Computed values

According to r2SCAN, Ca₃Pt₂Zn₂P₄ (calcium platinum zinc phosphide) in No. 164 has a unit cell volume of 215.2 Å³ and a number of formula units Z of 1.

At the PET-MAD-S 1.6 (machine-learned potential) level, the La-Pd-Cd-Pb compound La₂Pd₄CdPb in No. 164 shows a unit cell volume (8 atoms) of 177.2 Å³.

At the HSE06 level, RbLaTa₂O₇ (rubidium lanthanum tantalum oxide) in No. 123 shows a unit cell volume (11 atoms) of 169.5 Å³.

At the r2SCAN level, Sc₃RuCoAl₂Ga₂ in No. 6 shows a unit cell volume of 148.7 Å³, a number of atoms in the cell of 9 and a volume per atom of 16.53 Å³.

According to r2SCAN+U, Fe5O5F3 in P1 has a unit cell volume of 154.2 Å³, a number of formula units Z of 1 and a volume per atom of 11.86 Å³.

At the PBEsol level, Pb₃HgSnS₅ (lead mercury tin sulfide) in No. 160 shows a unit cell volume (hexagonal axes) of 723.5 Å³, a number of atoms in the cell of 30 and a volume per atom of 24.12 Å³.

At the PBE level, the Pa-U-Ti compound PaUTi in No. 194 shows a unit cell volume of 120.3 Å³ and a number of atoms in the cell of 6.

At the r2SCAN level, Ag₂NiO₂ (silver nickel oxide) in No. 162 shows a unit cell volume (15 atoms) of 187.2 Å³.